DFT results

BaPdCuAl5 in Imm2 by r²SCAN -> stiffness coefficient c44 50.6 GPa, stiffness coefficient c55 51.1 GPa, stiffness coefficient c66 70.5 GPa
Ag5BS4 in Pmmn by r²SCAN -> vibrational Helmholtz energy A_vib at 50 K 36 meV/atom, vibrational Helmholtz energy A_vib at 100 K 30 meV/atom, vibrational Helmholtz energy A_vib at 200 K 7 meV/atom, vibrational Helmholtz energy A_vib at 298 K -26 meV/atom, vibrational Helmholtz energy A_vib at 600 K -167 meV/atom, vibrational Helmholtz energy A_vib at 1000 K -413 meV/atom
Rb2TbScTe4 in P2/m, substitutional Mg on the Sc site, Δμ at the growth limit of lowest defect ΔHf by r2SCAN+rVV10 with HSE06 band edges (remark: further charges may be stable) -> formation energy (EF = Eg/2) 0.16 eV
Ta8Nb3(110) in C2/m, 8.9 Å thick film by HSE -> workfunction 4.12 eV
Ba3SrO4 in Pm-3m by HSE -> atomic volume 20.2 Å³/atom
Ga2SiO5 in Cmcm, substitutional Ni on the Ga site, x_Ni = 25% by TASK -> total spin moment per cell 0.998 Bohr magnetons, highest spin moment of any atom 0.880 Bohr magnetons
GeTeF6 in R-3, at 10 GPa by mTASK -> directional harmonic mean hole mass ⟨1/mh*⟩⁻¹ 0.531 mₑ
SiO2 in C222 by r²SCAN -> electron mass parallel to the c-axis 0.57 mₑ, effective mass of electrons along the crystallographic a axis 0.64 mₑ, conduction-band effective mass along b 0.71 mₑ; vs lab value: SiO2 (amorphous): electron mass = 0.5 m_e (film, tunnelling effective mass, thermally grown thin oxide, Fowler-Nordheim tunnelling)
C20H13ClS in P-1 by r2SCAN+rVV10 shifted to the HSE06 gap -> n (λ = 589 nm, E at 32° to b) 1.87, refractive index n for 589 nm light polarised at 55° to the c axis 2.25, n (λ = 589 nm, E at 42° to a) 2.30
ScPuF6 in Fm-3m by r2SCAN shifted to the HSE06 gap -> static refractive index n(0) 1.41, ε_inf 2.00, 589 nm refractive index 1.42, Abbe's number 65, energy at which direct absorption first reaches 1 per micrometre 4.31 eV, theoretical blueshift of the absorption onset from the bandgap 0.31 eV
MgPd12Bi3 in P4/mmm by r²SCAN -> optical reflectivity R at 450 nm 65 %, optical reflectivity R at 550 nm 67 %, optical reflectivity R at 633 nm 65 %, optical reflectivity R at 650 nm 64 %
YB6 in Pm-3m by r²SCAN -> magnetic moment per atom 0.00 μB per atom
Bi2Co2O7 in Fd-3m by r2SCAN+U -> PDOS(EF) of bismuth 6s orbitals per eV per atom of Bi 0.14, PDOS(EF) of bismuth 6p orbitals per eV per atom of Bi 0.002, PDOS(EF) of cobalt 3d orbitals per eV per atom of Co 0.15, PDOS(EF) of oxygen 2p orbitals per eV per atom of O 0.13
C11H14N2O3 in P1 by HSE -> theoretical minimum direct band gap 3.45 eV, theoretical energy gap including spin-orbit interaction 3.44 eV
Nb4GeC2Sb in P-6m2 by r²SCAN -> modulus of rigidity 83.8 GPa, modulus of elasticity 219 GPa, lateral contraction ratio ν 0.31, mass density 8.09 g/cm3, bulk modulus (K) 190 GPa, universal anisotropy 0.94
Sc4C2SbTe in P-6m2, neutral Sb-on-Sc antisite (site 2 of 2), 32-atom cell, from the pure elements by MS-PBEl (remark: doubtful: it includes the strain energy of another functional's geometry) -> defect formation energy 3.40 eV
Cu2ZnGaS4 in I-42m by r²SCAN -> PDOS(EF) of copper 3d orbitals per eV per atom of Cu 1.09, PDOS(EF) of zinc 3d orbitals per eV per atom of Zn 0.032, PDOS(EF) of gallium 4s orbitals per eV per atom of Ga 0.005, PDOS(EF) of gallium 4p orbitals per eV per atom of Ga 0.033, PDOS(EF) of sulfur 3p orbitals per eV per atom of S 0.67
C16H24Cu3N2O22 in P-1 by r2SCAN+rVV10 -> convex hull distance ΔE_hull 226 meV/atom, atomisation energy per atom 4.62 eV/atom, mass density 2.18 g/cm3
Mg4B6O12S in I-43m by r²SCAN (remark: signs depend on the cell's orientation) -> linear electrooptic coefficient r41 (ionic term) 0.43 pm/V
K5AlW6O22 in C2 by HSE -> theoretical minimum direct band gap 5.17 eV, theoretical energy gap including spin-orbit interaction 5.12 eV, theoretical lowest direct bandgap including spin-orbit interaction 5.12 eV
La2RuIrB2N2 in P-4m2, 193Ir Mössbauer resonance by r²SCAN -> δIS (Ir, rel. to Ir metal) 0.95 mm/s
BeZnSn2As4 in I-4 by r²SCAN -> magnitude of the Zn quadrupole coupling constant 2.80 MHz, highest-frequency Zn NQR line 0.840 MHz, electric field gradient (EFG) Vzz at arsenic nuclei -17.9 ×10²¹ V/m², electric field gradient asymmetry η at the arsenic nucleus 0.56, magnitude of the As quadrupole coupling constant 135 MHz, highest-frequency As NQR line 70.9 MHz
SmFeGe2O7 in P21/c by r2SCAN+U -> hole effective mass along the b axis 13 mₑ, effective mass of holes at 6° to the c-axis 19 mₑ, hole eff. mass (6° from bc-plane normal) 35 mₑ
TaW5Mo3 in P-1 by r²SCAN -> plasma frequency 6.02 eV, RMS Fermi velocity 7.56 ×10⁵ m/s, product of resistivity and mean free path 10.9 ×10⁻¹⁶ Ω m², minimum plasma frequency 5.87 eV, Drude plasma energy (maximum over directions) 6.28 eV, figure of merit ρλ along the optimal transport axis 9.98 ×10⁻¹⁶ Ω m²
Rb2PbGe2Te4 in C2/m by GGA-PBEsol -> ΔHf -0.47 eV/atom
Mo3B in Cmcm by r²SCAN -> mass density 9.43 g/cm3, E_compound − E_competing phases 75 meV/atom, atomisation energy per atom 5.94 eV/atom, electronic DOS g(EF) 0.62 per eV per atom
BaMg(CO3)2 in R-3, interstitial O, in the growth that favours it most by r2SCAN with HSE06 band edges (remark: further charges may be stable) -> formation energy (EF = Eg/2) 1.85 eV
CaZn4Te5 in I-4m2 by SCAN -> electron band mass 0.13 mₑ
C8H9BrF3NO in P1 by r2SCAN+rVV10 -> nitrogen 2p occupation number per atom 3.7, normalized first moment of the occupied N 2p projected density of states about the VBM -5.49 eV, bromine 4p occupation number per atom 5.1, normalized first moment of the occupied Br 4p projected density of states about the VBM -1.93 eV, fluorine 2p occupation number per atom 5.1, normalized first moment of the occupied F 2p projected density of states about the VBM -6.02 eV
ZnSe in Cm by r²SCAN -> ε(0) 9.3; vs lab value: ZnSe (F-43m): static permittivity = 9.2 (300 K)
rhombohedral AgBiSe2 in R-3m by r2SCAN + SOC (remark: The undoped crystal's own electrons and holes change the coefficient by 10 μV/K or more up to 10¹⁸ per cm³ at 300 K, up to 10¹⁹ at 600 K and up to 10²⁰ at 900 K, and the second set's often at heavier doping and lower temperature too. Those values hang on the gap, and on giving electrons and holes the same relaxation time. r2SCAN usually makes a gap too narrow. HSE06 gives these bands a gap of 0.38 eV) -> electrical conductivity per relaxation time σ/τ of the undoped material at room temperature 0.038 ×10¹⁸ per Ω m s, electrical conductivity per relaxation time σ/τ of the undoped material at 600 K 1.2 ×10¹⁸ per Ω m s, electrical conductivity per relaxation time σ/τ of the undoped material at 900 K 4.8 ×10¹⁸ per Ω m s
ScGa7N8 in Cm by r²SCAN -> mean Bader effective charge QB of Sc 1.89 e, mean Bader effective charge QB of Ga 1.64 e, mean Bader effective charge QB of N -1.67 e